Within revPBE, Au is found to have a unit cell volume (4 atoms) of 74.23 Å³.

FeAlB₂O₆ in R3̄ was studied in DFT (PBEsol) (remark: not the ground state), where its conventional cell volume (hexagonal axes) equals 253.6 Å³ and its number of formula units Z equals 3.

Ta2MoIn in Fm-3m was studied in PET-OMat-S (machine-learned potential), where its unit-cell volume (Z = 4) equals 291.5 Å³.

Within DFT (PBEsol), CuIn3 in I4/mmm is found to have a volume of the unit cell of 166.4 Å³ and a number of formula units Z of 2.

tetragonal CsO₂ was studied in rev-vdW-DF2, where its conventional cell volume equals 137.4 Å³ and its number of atoms in the cell equals 6.

Within PET-OMAD-S (machine-learned potential), spinel MoNa₂O₄ is found to have a unit cell volume (56 atoms) of 755.1 Å³.

Ga₂SrSi in Cmcm was studied in r2SCAN+rVV10, where its unit cell volume equals 343.7 Å³ and its number of formula units Z equals 4.

delafossite PtCoO₂ was studied in r2SCAN+U, where its unit cell volume (hexagonal axes, 12 atoms) equals 123.1 Å³.

InAu₂Ag₃ in P1 was studied in DFT (PBEsol), where its cell volume V equals 104.4 Å³, its number of formula units Z equals 1 and its volume per atom equals 17.40 Å³.

Within r2SCAN meta-GGA, BeSe₂ in Pnnm is found to have a volume of the unit cell of 106.9 Å³ and a number of atoms in the cell of 6.

Within r2SCAN meta-GGA, LaRhPtGeSi in P4/nmm is found to have a cell volume V (Z = 2) of 185.0 Å³.

MgPt₃ in I4/mmm was studied in EAM (force field), where its conventional cell volume (8 atoms) equals 124.8 Å³.